Simulation summary

Compound & Space group & Method & Formation energy from the elements [eV atom⁻¹] \\
\hline
Au2 Cu1 La3 & Cmmm & r²SCAN & -0.59 \\
I6 K2 Te1 & P21/c & r²SCAN+rVV10 & -0.86 \\
Cd1 Pb2 S3 & P3m1 & r²SCAN+rVV10 & -0.68 \\
ordered Mg0.5Zn0.5Se & R-3m & DFT-LDA & -0.86 \\
Ir1 La1 S3 & Pnma & r²SCAN & -1.50 \\
As1 B1 Ga1 Sb1 & Pmm2 & DFT-LDA & 0.18 \\
ThTe2 & P-62m & r²SCAN+D4 & -1.43 \\
Ba3 Hg10 In1 & Immm & r²SCAN & -0.46 \\
Cu1 F8 Na2 Rh1 & C2/m & r²SCAN+U & -2.24 \\
Bi1 In1 La4 N1 & Cmcm & r²SCAN+rVV10 & -1.03 \\
Am2 Cu1 Fr1 S4 & Cmcm & r²SCAN+rVV10 & -1.65 \\
TlHgUBr6 & P-31c & r²SCAN+U & -1.12 \\